Calculations on Sc₂IrGa₅ (space group I4/mmm) with DFT-r2SCAN yield an absorption cross section per particle volume (C_abs/V) for a small sphere immersed in water, 400 to 700 nm of 13 μm²/μm³ and an absorption cross section per particle volume (C_abs/V) for a small sphere immersed in water, 700 to 1350 nm of 4.9 μm²/μm³.
Calculations on SrTiF5 (space group C2/c) (at 3 GPa) with DFT-r2SCAN yield a lowest q = 0 optical phonon frequency ν_opt (minus sign if imaginary) of 42.77 cm⁻¹.
Calculations on a Si_Ga center in Fe₂CoGa (space group P4/mmm) (1 in 8) with PBEsol+DMFT yield a maximum dynamically screened moment of a d shell in the paramagnetic state of 1.813 μ_B and an instantaneous d-shell moment (maximum over sites) of 2.325 μ_B.
Calculations on SrYAu (space group P4/nmm) with DFT-r2SCAN yield a spin contribution to the total magnetic moment with SOC of 0.47 μB per formula unit.
Calculations on amorphous Hf69Al31 oxide with r2SCAN+rVV10 (remark: a learned potential made the glass) yield a material density of 8.019 g/cm³, a modulus of elasticity in tension of 155.204 GPa, an avg. CN of cations of 5.904, a mean bond distance of 2.039 Å and a formation energy E_f of -3.591 eV per atom.
Calculations on tetragonal CoPt (100) grown on monoclinic Al₂O₃ (100) with r2SCAN+rVV10 yield a shortest nearest-neighbor distance across the interface of 2.27 Å and an interface dipole Δ of 0.76 eV.
With DFT-r2SCAN, we obtain for Ti₂PdCu (space group P4/mmm) (remark: metallic, and in good metals electrons carry most of the heat) a B/G of 2.72, a longitudinal sound velocity of 5.41 km s⁻¹, a transverse sound velocity of 2.69 km s⁻¹, a Debye velocity of 3.02 km s⁻¹, a T_Debye of 366 K and a minimum lattice thermal conductivity of 1.0 W m⁻¹ K⁻¹.
Calculations on Cu3Co9O16 (space group Cm) with r2SCAN+U yield a largest atomic magnetic moment of 2.45 μ_B, a saturation magnetic polarisation Js of 0.00 T and an energy by which FM order is favored over the best competing order of -12 meV per magnetic atom.
With r2SCAN+rVV10, we obtain for Sr₂GeSe₄ (space group Ama2) a B/G of 1.92, a longitudinal sound velocity of 3.51 km s⁻¹, a transverse sound velocity of 1.95 km s⁻¹, a Debye velocity of 2.17 km s⁻¹, a T_Debye of 211 K and a minimum lattice thermal conductivity of 0.44 W m⁻¹ K⁻¹.
Calculations on K2PoCl8 (space group C2/m) with r2SCAN+rVV10 yield an effective hole mass along a direction tilted 9° from the normal to the b–c plane of 1.7 m_e, a m*h,b of 12 m_e and a mh* (9° from c) of 16 m_e.
Calculations on Ba₂Cu₂O₅ (space group Pna2₁) with DFT-r2SCAN yield an rms atomic displacement of barium per Cartesian direction at 0 K of 0.040 Å, an rms atomic displacement of copper per Cartesian direction at 0 K of 0.041 Å and an rms atomic displacement of oxygen per Cartesian direction at 0 K of 0.062 Å.
With DFT-r2SCAN, we obtain for Mg₂PtSn₂ (space group P1̄) an average QTAIM charge of Mg of 1.57 e, an average QTAIM charge of Pt of -2.25 e and an average QTAIM charge of Sn of -0.44 e.